Computed values

crystal, symmetry, functional, result, lab value
Nb-Ni-Au-Al compound NbNiAuAl, P4mm, r²SCAN, energy above hull 80 meV/atom; cohesive energy 4.87 eV/atom; states at Fermi level 0.76 per eV per atom; unenhanced Sommerfeld coefficient 7.16 mJ/(mol K²); density 10.57 g/cm³; formation energy with spin-orbit coupling -0.364 eV/atom, -
Hf2MnRu, P4/mmm, r²SCAN, energy above hull 85 meV/atom; cohesive energy 5.98 eV/atom; states at Fermi level 0.62 per eV per atom; unenhanced Sommerfeld coefficient 5.80 mJ/(mol K²); density 12.62 g/cm³; formation energy with spin-orbit coupling -0.430 eV/atom, -
thallium vanadium chloride (TlV2Cl6), C2/m, r2SCAN+U+rVV10, energy above hull 28 meV/atom; states at Fermi level 0.37 per eV per atom; unenhanced Sommerfeld coefficient 7.83 mJ/(mol K²); density 3.60 g/cm³; formation energy with spin-orbit coupling -1.435 eV/atom, -
ordered Hf0.5Zr0.5Co, P4/mmm, r²SCAN, energy above hull 3 meV/atom; cohesive energy 5.74 eV/atom; states at Fermi level 0.45 per eV per atom; unenhanced Sommerfeld coefficient 2.10 mJ/(mol K²); density 9.92 g/cm³; formation energy with spin-orbit coupling -0.367 eV/atom, -
Sc-Pd compound Sc5Pd2, Ibam, r²SCAN, energy above hull 53 meV/atom; cohesive energy 4.56 eV/atom; states at Fermi level 0.97 per eV per atom; unenhanced Sommerfeld coefficient 15.96 mJ/(mol K²); density 4.96 g/cm³, -
Sr-Mg-Cu-Ga compound SrMgCuGa2, Imm2, r²SCAN, energy above hull 78 meV/atom; cohesive energy 2.95 eV/atom; states at Fermi level 0.46 per eV per atom; unenhanced Sommerfeld coefficient 5.35 mJ/(mol K²); density 5.00 g/cm³, -
Hf-Zr-Mn-Ru compound HfZrMnRu, P4mm, r²SCAN, energy above hull 112 meV/atom; cohesive energy 5.78 eV/atom; states at Fermi level 0.74 per eV per atom; unenhanced Sommerfeld coefficient 7.00 mJ/(mol K²); density 10.11 g/cm³; formation energy with spin-orbit coupling -0.389 eV/atom, -
CrNb2Se2S4, Pm, r2SCAN+rVV10, energy above hull 98 meV/atom; cohesive energy 4.88 eV/atom; states at Fermi level 0.26 per eV per atom; unenhanced Sommerfeld coefficient 5.49 mJ/(mol K²); density 4.83 g/cm³, -
Li-Sn compound LiSn, P2/m, r²SCAN, energy above hull 0.0 meV/atom; cohesive energy 2.75 eV/atom; states at Fermi level 0.26 per eV per atom; unenhanced Sommerfeld coefficient 1.24 mJ/(mol K²); density 5.07 g/cm³; formation energy with spin-orbit coupling -0.328 eV/atom, LiSn (ζ): formation enthalpy -70.2 kJ/mol
potassium palladium platinum bromide (K2PdPtBr6), Fm-3m, r2SCAN+rVV10, energy above hull 71 meV/atom; cohesive energy 3.10 eV/atom; states at Fermi level 0.21 per eV per atom; unenhanced Sommerfeld coefficient 4.9 mJ/(mol K²); density 5.16 g/cm³; formation energy with spin-orbit coupling -0.962 eV/atom, -
La-Cu-Ga compound La2CuGa, Fm-3m, r²SCAN, energy above hull 75 meV/atom; cohesive energy 4.01 eV/atom; states at Fermi level 0.93 per eV per atom; unenhanced Sommerfeld coefficient 8.72 mJ/(mol K²); density 6.60 g/cm³, -
europium manganese antimonide (EuMn2Sb2), P-3m1, r2SCAN+rVV10, energy above hull 0.0 meV/atom; cohesive energy 3.64 eV/atom; states at Fermi level 0.12 per eV per atom; unenhanced Sommerfeld coefficient 1.40 mJ/(mol K²); density 6.29 g/cm³; formation energy with spin-orbit coupling -0.658 eV/atom, -
Sc-Zr-In compound Sc6ZrIn, P4/mmm, r²SCAN, energy above hull 52 meV/atom; cohesive energy 4.17 eV/atom; states at Fermi level 0.87 per eV per atom; unenhanced Sommerfeld coefficient 16.48 mJ/(mol K²); density 4.15 g/cm³, -
Sr-Ag-Sn compound Sr2Ag5Sn3, Ibam, r²SCAN, energy above hull 45 meV/atom; cohesive energy 3.09 eV/atom; states at Fermi level 0.36 per eV per atom; unenhanced Sommerfeld coefficient 8.5 mJ/(mol K²); density 7.14 g/cm³; formation energy with spin-orbit coupling -0.319 eV/atom, -
cesium rubidium copper fluoride (Cs2RbCu2F7), I4/mmm, r²SCAN, energy above hull 40 meV/atom; cohesive energy 3.77 eV/atom; states at Fermi level 0.15 per eV per atom; unenhanced Sommerfeld coefficient 4.1 mJ/(mol K²); density 5.09 g/cm³, -
ordered BaCu2Sb1.5As0.5, P-4m2, r²SCAN, energy above hull 16 meV/atom; cohesive energy 3.57 eV/atom; states at Fermi level 0.34 per eV per atom; unenhanced Sommerfeld coefficient 4.05 mJ/(mol K²); density 7.07 g/cm³; formation energy with spin-orbit coupling -0.551 eV/atom, -
Mg-Cu-Al compound MgCu5Al2, I4_1/amd, r²SCAN, energy above hull 59 meV/atom; cohesive energy 3.72 eV/atom; states at Fermi level 0.23 per eV per atom; unenhanced Sommerfeld coefficient 4.40 mJ/(mol K²); density 6.35 g/cm³, -
lutetium thallium carbide (Lu3TlC), Pm-3m, r²SCAN, energy above hull 0.0 meV/atom; cohesive energy 5.18 eV/atom; states at Fermi level 0.05 per eV per atom; unenhanced Sommerfeld coefficient 0.65 mJ/(mol K²); density 11.49 g/cm³; formation energy with spin-orbit coupling -0.670 eV/atom, -
Nb-Mo-Cu compound Nb6Mo5Cu, Immm, r²SCAN, energy above hull 53 meV/atom; cohesive energy 5.95 eV/atom; states at Fermi level 0.68 per eV per atom; unenhanced Sommerfeld coefficient 19.1 mJ/(mol K²); density 9.25 g/cm³, -
Y2MgPd3Al4, P-4m2, r²SCAN, energy above hull 92 meV/atom; cohesive energy 4.40 eV/atom; states at Fermi level 0.63 per eV per atom; unenhanced Sommerfeld coefficient 14.8 mJ/(mol K²); density 5.48 g/cm³, -
La3Sb2O, Pnma, r2SCAN+rVV10, energy above hull 39 meV/atom; cohesive energy 5.58 eV/atom; states at Fermi level 0.61 per eV per atom; unenhanced Sommerfeld coefficient 8.58 mJ/(mol K²); density 6.34 g/cm³; formation energy with spin-orbit coupling -2.058 eV/atom, -
LaZn10Al2, Fmmm, r²SCAN, energy above hull 46 meV/atom; cohesive energy 2.19 eV/atom; states at Fermi level 0.26 per eV per atom; unenhanced Sommerfeld coefficient 7.8 mJ/(mol K²); density 6.72 g/cm³, -
Pt-Zn-In compound Pt6Zn5In, Immm, r²SCAN, energy above hull 27 meV/atom; cohesive energy 4.26 eV/atom; states at Fermi level 0.19 per eV per atom; unenhanced Sommerfeld coefficient 5.4 mJ/(mol K²); density 15.15 g/cm³; formation energy with spin-orbit coupling -0.570 eV/atom, -
Mg-Pd-Cu compound MgPd6Cu, P4/mmm, r²SCAN, energy above hull 22 meV/atom; cohesive energy 4.04 eV/atom; states at Fermi level 1.05 per eV per atom; unenhanced Sommerfeld coefficient 19.84 mJ/(mol K²); density 10.29 g/cm³, -
La-Cu compound LaCu, Pnma, r²SCAN, energy above hull 0.0 meV/atom; cohesive energy 4.08 eV/atom; states at Fermi level 0.60 per eV per atom; unenhanced Sommerfeld coefficient 2.84 mJ/(mol K²); density 6.84 g/cm³, -
Hf-Nb-Ga compound HfNbGa2, Amm2, r²SCAN, energy above hull 16 meV/atom; cohesive energy 5.13 eV/atom; states at Fermi level 0.49 per eV per atom; unenhanced Sommerfeld coefficient 4.60 mJ/(mol K²); density 9.82 g/cm³; formation energy with spin-orbit coupling -0.509 eV/atom, -
Nb2V4C3P3, C2/c, r²SCAN, energy above hull 48 meV/atom; cohesive energy 6.16 eV/atom; states at Fermi level 0.43 per eV per atom; unenhanced Sommerfeld coefficient 12.2 mJ/(mol K²); density 6.01 g/cm³, -
Ti3FeRu2, P4/mmm, r²SCAN, energy above hull 6 meV/atom; cohesive energy 5.85 eV/atom; states at Fermi level 0.24 per eV per atom; unenhanced Sommerfeld coefficient 3.48 mJ/(mol K²); density 7.94 g/cm³, -
Rh-Be compound Rh5Be7, Immm, r²SCAN, energy above hull 1 meV/atom; cohesive energy 5.12 eV/atom; states at Fermi level 0.22 per eV per atom; unenhanced Sommerfeld coefficient 6.4 mJ/(mol K²); density 7.82 g/cm³, -
W2Fe3Pt4, C2/m, r²SCAN, energy above hull 93 meV/atom; cohesive energy 6.04 eV/atom; states at Fermi level 0.38 per eV per atom; unenhanced Sommerfeld coefficient 8.10 mJ/(mol K²); density 17.05 g/cm³; formation energy with spin-orbit coupling -0.179 eV/atom, -
zirconium nickel platinum silicide (Zr2Ni3PtSi4), P-4m2, r²SCAN, energy above hull 15 meV/atom; cohesive energy 5.84 eV/atom; states at Fermi level 0.40 per eV per atom; unenhanced Sommerfeld coefficient 9.4 mJ/(mol K²); density 7.84 g/cm³; formation energy with spin-orbit coupling -0.871 eV/atom, -
Y-Zr-Au-Zn compound YZrAu4Zn2, P4/mmm, r²SCAN, energy above hull 40 meV/atom; cohesive energy 3.89 eV/atom; states at Fermi level 0.48 per eV per atom; unenhanced Sommerfeld coefficient 9.12 mJ/(mol K²); density 12.26 g/cm³; formation energy with spin-orbit coupling -0.600 eV/atom, -